Computed values

Task: estimate the GGA-PBEsol result for Nb2GeSn (space group P-6m2).
Answer: cell volume 203.4 Å³ and number of atoms in the cell 8

Q: What does r²SCAN give for the Ca-Au-Al compound CaAu8Al4 (space group I4/mmm)?
A: The cell volume V is 459.9 Å³ and the number of formula units Z is 2.